Calculated properties

Task: estimate the r²SCAN result for Mg3WO6 in #148.
Answer: volume of the conventional unit cell (hexagonal axes, 60 atoms) 653.4 Å³

Task: estimate the vdW-DF-cx result for trigonal Te in P3121.
Answer: volume of the conventional unit cell (3 atoms) 97.18 Å³

Task: estimate the r²SCAN result for Mg2Y in #191.
Answer: volume of the conventional unit cell (3 atoms) 79.20 Å³

Q: What does PET-OMat-S (machine-learned potential) give for Pt4ZnGe2 in #123?
A: The volume of the conventional unit cell (7 atoms) is 112.6 Å³.

Q: What does PBEsol give for LaAgOSe in #129?
A: The volume of the conventional unit cell (Z = 2) is 153.2 Å³ and the volume per atom is 19.16 Å³.

Q: What does r2SCAN+rVV10 give for La2Se3 in #62?
A: The volume of the conventional unit cell is 560.8 Å³ and the number of atoms in the cell is 20.

Q: What does r2SCAN-L give for beta-MoB2?
A: The volume of the conventional unit cell (hexagonal axes) is 165.2 Å³, the number of atoms in the cell is 18 and the volume per atom is 9.177 Å³.

Task: estimate the PBE result for SrInBi in P63/mmc.
Answer: volume of the conventional unit cell 204.8 Å³ and number of atoms in the cell 6

Q: What does PBE+D3 give for AuAgBrI in #156?
A: The volume of the conventional unit cell is 335.8 Å³ and the number of formula units Z is 3.

Q: What does PBEsol give for Sn2CGe in P3m1?
A: The volume of the conventional unit cell is 173.6 Å³ and the number of formula units Z is 2.

Q: What does rev-vdW-DF2 give for SbBN2 in Pmmn?
A: The volume of the conventional unit cell (Z = 2) is 93.30 Å³.

Q: What does r²SCAN give for Cs3Pd6Se8 in #38?
A: The volume of the conventional unit cell (Z = 2) is 1052 Å³.

Q: What does PET-OMat-S (machine-learned potential) give for MgBeSe2 in #122?
A: The volume of the conventional unit cell is 347.1 Å³ and the number of formula units Z is 4.

Task: estimate the r²SCAN result for CaYIrRh3 in #160.
Answer: volume of the conventional unit cell (hexagonal axes, 18 atoms) 316.8 Å³

Q: What does PET-OMAD-S (machine-learned potential) give for Mg6SSe2Te3 in #6?
A: The volume of the conventional unit cell is 345.2 Å³, the number of atoms in the cell is 12 and the volume per atom is 28.77 Å³.

Q: What does r²SCAN give for CuZnO2 in I-42d?
A: The volume of the conventional unit cell is 186.0 Å³ and the number of formula units Z is 4.

Q: What does PBE give for TiPtSi in #216?
A: The volume of the conventional unit cell (12 atoms) is 205.6 Å³.

Q: What does r²SCAN give for Co3Si6H in #164?
A: The volume of the conventional unit cell (20 atoms) is 238.0 Å³.

Task: estimate the r2SCAN+rVV10 result for Zr2CoPtCu2Al2 in #115.
Answer: volume of the conventional unit cell (8 atoms) 119.8 Å³ and volume per atom 14.98 Å³

Task: estimate the r2SCAN+D3(BJ) result for Sc2O in #186.
Answer: volume of the conventional unit cell 91.93 Å³ and number of formula units Z 2

Task: estimate the r²SCAN result for In2AlPAs2 in Imm2.
Answer: volume of the conventional unit cell (Z = 2) 305.8 Å³

Task: estimate the PBEsol result for Au4Ag2ZnCd in #139.
Answer: volume of the conventional unit cell 268.6 Å³ and number of formula units Z 2

Q: What does r²SCAN give for Li2TeO4 in #13?
A: The volume of the conventional unit cell (14 atoms) is 150.6 Å³.

Task: estimate the r2SCAN+rVV10 result for Sr2Au2Sb in C2/m.
Answer: volume of the conventional unit cell (20 atoms) 574.8 Å³ and volume per atom 28.74 Å³